{"compound": "PtCrTaO6", "space_group": "P42nm, tetragonal", "method": "r²SCAN+U", "shortest Ta–O bond length [Å]": 1.96, "shortest Cr–O bond length [Å]": 1.97, "shortest Pt–O bond length [Å]": 1.99}